Simulation summary

Hg2As3P (Cm) | r²SCAN | cell volume V: 295.7 Å³ | number of formula units Z: 2 | volume per atom: 24.64 Å³
ScAl3N4 (Pm-3m) | r²SCAN | cell volume V: 73.44 Å³ | number of formula units Z: 1